DFT results

According to r2SCAN meta-GGA, PtAg3 (space group R-3m, #166) has an elastic constant (C11) of 230 GPa, an elastic constant (C12) of 107 GPa, an elastic constant (C13) of 92.8 GPa, an elastic constant (C33) of 214 GPa, an elastic constant (C44) of 29.9 GPa and an elastic constant (C14) of 14.7 GPa. According to r2SCAN meta-GGA, La13Gd3O24 (space group C2, #5) has an elastic constant (C11) of 185 GPa, an elastic constant (C12) of 98.1 GPa, an elastic constant (C13) of 82.7 GPa, an elastic constant (C22) of 169 GPa, an elastic constant (C23) of 99.1 GPa and an elastic constant (C33) of 187 GPa. According to r2SCAN meta-GGA, FeIrAs4 (space group P2/m, #10) has an elastic constant (C44) of 81.3 GPa, an elastic constant (C55) of 148 GPa, an elastic constant (C66) of 140 GPa, an elastic constant (C15) of -8.6 GPa, an elastic constant (C25) of -13.5 GPa and an elastic constant (C35) of 14.6 GPa. According to r2SCAN+rVV10, C9H12Cu2N8O3 (space group P-1, #2) has an elastic constant (C44) of 10.4 GPa, an elastic constant (C55) of 10.2 GPa, an elastic constant (C66) of 10.8 GPa, an elastic constant (C14) of -0.6 GPa, an elastic constant (C15) of -6.7 GPa and an elastic constant (C16) of -0.7 GPa. According to r2SCAN meta-GGA, Zr2NiSi2 (space group C2/m, #12) has an elastic constant (C44) of 111 GPa, an elastic constant (C55) of 98.5 GPa, an elastic constant (C66) of 105 GPa, an elastic constant (C15) of -13.5 GPa, an elastic constant (C25) of 11.6 GPa and an elastic constant (C35) of 9.1 GPa. According to r2SCAN+rVV10, TeS (space group P1) has an elastic constant (C45) of 1.2 GPa, an elastic constant (C46) of 1.6 GPa and an elastic constant (C56) of 10.6 GPa. At the r2SCAN meta-GGA level, Hf5TaN6 (space group C2/m, #12) shows an elastic constant (C11) of 488 GPa, an elastic constant (C12) of 174 GPa, an elastic constant (C13) of 216 GPa, an elastic constant (C22) of 479 GPa, an elastic constant (C23) of 212 GPa and an elastic constant (C33) of 448 GPa. At the r2SCAN meta-GGA level, TaNi5Zn2 (space group I4/mmm, #139) shows an elastic constant (C11) of 287 GPa, an elastic constant (C12) of 155 GPa, an elastic constant (C13) of 164 GPa, an elastic constant (C33) of 261 GPa, an elastic constant (C44) of 132 GPa and an elastic constant (C66) of 125 GPa. According to r2SCAN meta-GGA, CuGe2SiAs4 (space group Fmm2, #42) has an elastic constant (C44) of 39.9 GPa, an elastic constant (C55) of 32.9 GPa and an elastic constant (C66) of 29.3 GPa. At the r2SCAN meta-GGA level, K3BS3O12 (space group Ibca, #73) shows an elastic constant (C44) of 10.3 GPa, an elastic constant (C55) of 7.3 GPa and an elastic constant (C66) of 10.3 GPa. According to r2SCAN meta-GGA, TiRh2Ir (space group P4/mmm, #123) has an elastic constant (C11) of 412 GPa, an elastic constant (C12) of 218 GPa, an elastic constant (C13) of 196 GPa, an elastic constant (C33) of 431 GPa, an elastic constant (C44) of 201 GPa and an elastic constant (C66) of 206 GPa. According to r2SCAN+rVV10, C8H8N2O2S4Zn (space group P-1, #2) has an elastic constant (C24) of 2.1 GPa, an elastic constant (C25) of -0.9 GPa, an elastic constant (C26) of -0.1 GPa, an elastic constant (C34) of 2.2 GPa, an elastic constant (C35) of 6.0 GPa and an elastic constant (C36) of 0.9 GPa.